Calculated properties

According to r2SCAN+rVV10 shifted to the HSE06 gap, Ga2SSeTe [Cc] has a calculated excess of the optical onset over the energy gap of 0.16 eV, an absorption threshold for vertical transitions at α = 10 μm⁻¹ of 2.79 eV, a 589 nm absorption coefficient due to k-conserving transitions of 0.97 per μm and a limiting efficiency of a 0.5-micrometre-thick solar cell based on the direct absorption spectrum of 19.7 %.
At the r2SCAN shifted to the HSE06 gap level, RbS4Y [P4/nbm] shows a calculated excess of the optical onset over the energy gap of 1.19 eV, an absorption threshold for vertical transitions at α = 10 μm⁻¹ of 3.72 eV, a 589 nm absorption coefficient due to k-conserving transitions of 0.00 per μm and a limiting efficiency of a 0.5-micrometre-thick solar cell based on the direct absorption spectrum of 2.2 %.
According to r2SCAN+rVV10 shifted to the HSE06 gap, ordered Ba0.75Ca0.25Te [P2/c] has a calculated excess of the optical onset over the energy gap of 0.43 eV, an absorption threshold for vertical transitions at α = 10 μm⁻¹ of 2.92 eV, a 589 nm absorption coefficient due to k-conserving transitions of 0.00 per μm and a limiting efficiency of a 0.5-micrometre-thick solar cell based on the direct absorption spectrum of 7.8 %.
According to r2SCAN shifted to the HSE06 gap, AsCaFNa2 [P4/mmm] has a calculated excess of the optical onset over the energy gap of 0.10 eV, an absorption threshold for vertical transitions at α = 10 μm⁻¹ of 2.20 eV, a 589 nm absorption coefficient due to k-conserving transitions of 6.1 per μm and a limiting efficiency of a 0.5-micrometre-thick solar cell based on the direct absorption spectrum of 21.5 %.